DFT results

r2SCAN+rVV10 with independent particles and HSE06's gap, at 589 nm run on HgCd2Br6 in C2/m finished: birefringence at 589 nm, if that lies below the direct gap = 0.035, refractive index at 589 nm, if that lies below the direct gap = 2.14
r2SCAN+rVV10 run on SrRuPF in P4/nmm finished: net magnetic moment = 0.00 μB per atom
r²SCAN run on BaAu2Se2 in I41/amd finished: density = 7.66 g/cm³, energy above competing phases = -10 meV/atom, cohesive energy = 3.81 eV/atom
r²SCAN run on CoFeO3 in R3c finished: calculated band gap = 1.21 eV